First-principles data

r²SCAN run on V2Co5Ni (I4/mmm, tetragonal) (remark: doubtful) finished: unit cell volume = 173.5 Å³, number of atoms in the cell = 16
r²SCAN run on TcOsAl2 (P4/nmm, tetragonal) finished: unit cell volume = 330.7 Å³, number of formula units Z = 6
r²SCAN run on Ba2YInSe5 (Cmc21, orthorhombic) finished: unit cell volume (Z = 4) = 1102 Å³, volume per atom = 30.61 Å³
MS0 run on TaWInC (P-6m2, hexagonal) finished: unit cell volume = 119.3 Å³, number of atoms in the cell = 8
PBEsol run on TaW2C3 (P-6m2, hexagonal) finished: unit cell volume (Z = 1) = 63.60 Å³
PBEsol run on Sc2LaCu (P4mm, tetragonal) finished: unit cell volume = 92.50 Å³, number of formula units Z = 1, volume per atom = 23.13 Å³
r²SCAN run on Ta4Ir3 (P6/mmm, hexagonal) finished: unit cell volume = 115.5 Å³, number of formula units Z = 1
r²SCAN run on Cd4TlAs3 (R-3m, rhombohedral) finished: unit cell volume (hexagonal axes, 24 atoms) = 627.6 Å³
PBEsol run on InAu2AsTe4 (P1, triclinic) finished: unit cell volume (8 atoms) = 242.2 Å³
rev-vdW-DF2 run on HfSnPtSe6 (P3m1, trigonal) finished: unit cell volume (Z = 1) = 216.9 Å³, volume per atom = 24.10 Å³
PET-MAD-S 1.6 (machine-learned potential) run on SiGe (P21, monoclinic) finished: unit cell volume = 233.5 Å³, number of formula units Z = 6, volume per atom = 19.45 Å³
r2SCAN+rVV10 run on Ag18Bi5WSe18 (P1, triclinic) finished: unit cell volume (Z = 1) = 984.5 Å³
r²SCAN run on Ni3Ga4Al3 (Im-3m, cubic) finished: unit cell volume = 573.2 Å³, number of atoms in the cell = 40
LDA run on MgCdHgSe3 (Cm) finished: unit cell volume (Z = 2) = 320.7 Å³
N12 run on Cu2TlAlSe4 (I-42m, tetragonal) finished: unit cell volume = 373.0 Å³, number of formula units Z = 2, volume per atom = 23.31 Å³
r2SCAN+rVV10 run on BaCaCl4 (P2/c, monoclinic) finished: unit cell volume = 357.2 Å³, number of formula units Z = 2, volume per atom = 29.77 Å³
HSE06 run on Fe4AsP3Te4 (P1, triclinic) finished: unit cell volume = 199.2 Å³, number of formula units Z = 1
r²SCAN run on SrAlSn (P63/mmc, hexagonal) finished: unit cell volume = 345.6 Å³, number of formula units Z = 4
MACE-MPA-0 (machine-learned potential) run on Zr6IrSb2 (P-62m, hexagonal) finished: unit cell volume (Z = 1) = 195.5 Å³
r²SCAN run on NiSi2 (Pnnm, orthorhombic) finished: unit cell volume = 80.75 Å³, number of formula units Z = 2
PET-MAD-S 1.6 (machine-learned potential) run on YZn3Al4 (P4/mmm) finished: unit cell volume (Z = 1) = 142.7 Å³
PBE+D3(BJ) run on B4N3P (P-6m2) finished: unit cell volume = 85.77 Å³, number of atoms in the cell = 8
LDA run on MnHg (Pm-3m, cubic) finished: unit cell volume (Z = 1) = 32.01 Å³
r2SCAN+U run on Ca3CoAl4O10 (Pca21) finished: unit cell volume (72 atoms) = 918.7 Å³